{"compound": "Ba2ScInS5", "space_group": "#36", "method": "r²SCAN+rVV10", "remark": "without LO-TO splitting", "highest optical phonon frequency at Γ [cm⁻¹]": 363}
{"compound": "C15 EuAl2(110) surface", "system": "terminated by a half layer of Al over EuAl", "method": "DFT (r2SCAN)", "directionally averaged tensile surface stress [N/m]": 0.3}
{"compound": "CaPbScIn", "space_group": "#216", "method": "hybrid DFT (HSE06)", "remark": "without LO-TO splitting", "highest optical phonon frequency at Γ [cm⁻¹]": 176}
{"compound": "NaVMoO6", "space_group": "#8", "method": "DFT (r2SCAN)", "CBM effective mass [m₀]": 6.00}
{"compound": "Pr2AlGe6(110) surface", "space_group": "#12", "system": "terminated by 2 Ge over 2 Ge", "method": "DFT (r2SCAN)", "work function φ [eV]": 4.43}
{"compound": "Ru2PtGa4", "space_group": "I4/mmm", "method": "DFT (r2SCAN)", "calculated VBM–CBM gap [eV]": 0.00}
{"compound": "MgIn2Se2S2", "space_group": "#1", "method": "r²SCAN+D3(BJ)", "remark": "doubtful: it includes the strain energy of another functional's geometry", "formation energy [eV per atom]": -0.99}
{"compound": "Mg2C3", "space_group": "#12", "system": "Ge incorporated on the C sublattice (Ge_C) (5-fold site), on 1 of 24 sublattice sites", "method": "DFT (r2SCAN)", "a-axis lattice constant [Å]": 4.871, "b [Å]": 4.754, "lattice parameter c [Å]": 5.083, "mean nearest-neighbor distance dNN of the dopant site [Å]": 1.826, "change in average atomic volume [%]": 5.035}
{"compound": "Co2C", "space_group": "Pnnm", "system": "(110) surface, ending in Co over Co and 2 C", "method": "DFT (r2SCAN)", "atom-projected moment m of the Co atoms closest to the surface [μ_B]": 1.54}
{"compound": "Sc2NbFe9", "space_group": "R-3m", "method": "r²SCAN with spin–orbit coupling", "spin magnetization μ₀M [T]": 1.26}
{"compound": "Mg5Ta3N8", "space_group": "#166", "method": "G0W0@r²SCAN", "hot-electron lifetime at 2 eV (G0W0) [fs]": 2.5, "electron IMFP at 2 eV (G0W0) [nm]": 0.73, "electron IMFP at 5 eV (G0W0) [nm]": 1.4, "τh at 2 eV (G₀W₀) [fs]": 17.5, "G0W0 hole inelastic mean free path at 2 eV [nm]": 3.9}
{"compound": "KScMo2O8", "space_group": "#164", "method": "DFT (r2SCAN)", "closest Mo–O contact distance [Å]": 1.72, "closest Sc–O contact distance [Å]": 2.09, "closest K–O contact distance [Å]": 2.85}
{"compound": "HfCrSb4", "space_group": "#8", "method": "DFT (r2SCAN)", "C44 [GPa]": 56.6, "C55 [GPa]": 27.2, "C66 [GPa]": 35.5, "C15 [GPa]": 1.8, "C25 [GPa]": -8.5, "C35 [GPa]": -1.7}
{"compound": "Ni2SnSb", "space_group": "#187", "method": "DFT (r2SCAN)", "unscreened free-electron (Drude) plasma energy [eV]": 6.35, "lowest principal unscreened plasma frequency [eV]": 4.87, "lowest-energy plasmon [eV]": 16.16, "plasmonic figure of merit −ε′/ε″ at 633 nm": 0.13, "solar absorptance αs (opaque) [%]": 39, "luminous transmittance of a 10 nm thick film [%]": 30}
{"compound": "MoPtO4", "space_group": "#109", "method": "hybrid DFT (HSE06)", "minimum optical phonon frequency ω_min at the Γ point (imaginary modes negative) [cm⁻¹]": 169.6}
{"compound": "CsCu2PuCl8", "space_group": "#164", "method": "r²SCAN+rVV10", "absolute value of the spin moment μS at the Cu site (SOC included) [μ_B]": 0.37, "absolute value of the spin moment μS at the Pu site (SOC included) [μ_B]": 3.82, "net μ_spin (SOC) [μB per formula unit]": 2.86}